Simulation summary

| Formula | System | Functional | Formation energy in the +1 charge state with the Fermi level at the valence band maximum [eV] | Formation energy in the 0 charge state with the Fermi level at the valence band maximum [eV] | Formation energy in the -1 charge state with the Fermi level at the valence band maximum [eV] |
|---|---|---|---|---|---|
| sulvanite NbCu3Te4 | interstitial H atom, in the growth that favours it most | r2SCAN+rVV10 with HSE06 band edges | 1.22 | 1.81 | 2.70 |